With r2SCAN with HSE06 band edges, we obtain for diamond(100) contacted by RuGa (remark: this method failed its lab check) an electron barrier height of 4.51 eV and a hole barrier height of 0.79 eV.